compound	space group	case	method	result
NbV2Ga	P4/mmm	-	r2SCAN	Nb 4d projected DOS at the Fermi level (states/eV per Nb atom) 0.49; V 3d projected DOS at the Fermi level (states/eV per V atom) 0.62; Ga 4s projected DOS at the Fermi level (states/eV per Ga atom) 0.021; Ga 4p projected DOS at the Fermi level (states/eV per Ga atom) 0.15
Cu$_2$LaNaP$_2$	P$\bar{3}$m1, No. 164	-	r2SCAN	centroid of the occupied P 3p PDOS (E$_F$ = 0) -3.05 eV
Sn$_3$GeO$_8$	P$\bar{4}$m2, No. 115	biaxially strained by +2% in the (110) plane, cell otherwise fixed	N12	⟨ε$_∞$⟩ 4.215; zero-frequency electronic refractive index (directional average) 2.053
Zn$_2$Pt$_3$Sr	P6/mmm, No. 191	-	r2SCAN	density of states at the Fermi energy including spin-orbit interaction 0.34 per eV per atom
CdZn4Te5	R3m	-	PET-OMAD-S (machine-learned potential)	softest optical mode frequency at q = 0 (negative if unstable) 26.66 cm-1
ScLiSTe	P3m1, No. 156	-	LDA+SOC	formation energy from the elements -1.50 eV/atom
CeS3	P21/m	-	r2SCAN+rVV10	energy above the hull (EAH) 0.0 meV per atom; cohesive energy E$_c$ 4.96 eV/atom; crystal density 4.03 g/cm3
GaIn$_3$O$_6$	Cmc2$_1$, No. 36	-	r2SCAN	first-neighbor distance r(Ga–O) 1.82 Å; first-neighbor distance r(In–O) 2.12 Å